Computed values

Task: estimate the r2SCAN meta-GGA result for RbCuO (I4/mmm).
Answer: C_V at 50 K 27.9 J/(mol K), C_V at 100 K 45.3 J/(mol K), C_V at 200 K 58.8 J/(mol K), C_V at 298 K 65.4 J/(mol K), C_V at 600 K 72.0 J/(mol K) and C_V at 1000 K 73.8 J/(mol K)